First-principles data

* monoclinic HfO2 (P21/c), C on O's site next to interstitial Li: DFT-HSE06 metastable (4+/3+) transition level above the valence band 2.60 eV, metastable (4+/3+) transition level below the conduction band 3.08 eV, metastable (3+/2+) triple donor level above the valence band 2.63 eV, metastable (3+/2+) triple donor level below the conduction band 3.06 eV, metastable (2+/+) double donor level above the valence band 2.57 eV, metastable (2+/+) double donor level below the conduction band 3.12 eV